{"compound": "Sr3Ta4O12", "space_group": "Im-3", "method": "PBEsol+SOC", "phonon energy below which half of the resistivity at 77 K lies [meV]": 17}